Calculated properties

1. intermetallic Ti6Co3Ni (space group P2_1/m): r²SCAN E_above_hull 114 meV per atom, crystal binding energy relative to isolated atoms 4.91 eV atom⁻¹, density of states at the Fermi energy 0.65 per eV per atom, bare Sommerfeld coefficient 15.3 mJ/(mol K²), calculated density 6.14 g/cm³